Compound	Space group	Functional	Remark	Result
SnPbGe6Te8	Cm	PBEsol	-	unit cell volume (Z = 2) 879.1 Å³
Ti2NbSiGe5	C2	PBEsol	-	unit cell volume 275.8 Å³; number of formula units Z 2
Y3Cu11	Immm	r²SCAN+rVV10	-	unit cell volume (Z = 2) 427.0 Å³
La2O7Si2	#11	MACE-MPA-0+D3(BJ) (machine-learned potential)	-	unit cell volume 324.5 Å³; number of formula units Z 2; volume per atom 14.75 Å³
orthorhombic GaLiSe2	-	SCAN	-	unit cell volume (16 atoms) 372.8 Å³
C4H24F12N12Zr2	#2	PET-MAD-S 1.6 (machine-learned potential)	-	unit cell volume (Z = 1) 565.5 Å³
GeO2	#141	SevenNet-l3i5 (machine-learned potential)	-	unit cell volume (12 atoms) 130.4 Å³
LaS3Sb	#14	r2SCAN	-	unit cell volume 480.8 Å³; number of formula units Z 4
eta-N3Ta2	-	r2SCAN	-	unit cell volume 199.0 Å³; number of atoms in the cell 20
B3N7Na12	#1	r2SCAN	-	unit cell volume 319.9 Å³; number of atoms in the cell 22; volume per atom 14.54 Å³
GaInNb2Pd4	#47	HSE06	-	unit cell volume 127.7 Å³; number of formula units Z 1
B4NbTa3	#221	HSE06	-	unit cell volume 96.04 Å³; number of formula units Z 1; volume per atom 12.01 Å³
HfTa2N	P4/nmm	r2SCAN	-	unit cell volume 120.9 Å³; number of formula units Z 2
BaCa3O13SrV3	#147	r²SCAN+U	-	unit cell volume 617.8 Å³; number of formula units Z 2
Mn2O3	#206	MACE-MPA-0 (machine-learned potential)	-	unit cell volume (80 atoms) 895.2 Å³; volume per atom 11.19 Å³
CrNdO4	#141	r2SCAN	-	unit cell volume 343.9 Å³; number of atoms in the cell 24; volume per atom 14.33 Å³
AsTa	#194	r2SCAN	-	unit cell volume 69.12 Å³; number of atoms in the cell 4
S2SeTa2	#11	r2SCAN	-	unit cell volume 189.2 Å³; number of formula units Z 2
Ca2Sb	#139	r2SCAN	-	unit cell volume 379.3 Å³; number of atoms in the cell 12
Bi2Te3-type In2Te3	-	r²SCAN+rVV10	-	unit cell volume (hexagonal axes) 464.1 Å³; number of atoms in the cell 15
TiAgSn	F-43m	HSE06	not the ground state	unit cell volume 255.0 Å³; number of formula units Z 4
O6Pb3Te	#15	r²SCAN+rVV10	-	unit cell volume (40 atoms) 608.4 Å³
O4PTb	#14	r²SCAN+rVV10	-	unit cell volume 270.7 Å³; number of atoms in the cell 24
Ge4OSSeTe	#6	rVV10	-	unit cell volume (Z = 1) 192.1 Å³; volume per atom 24.01 Å³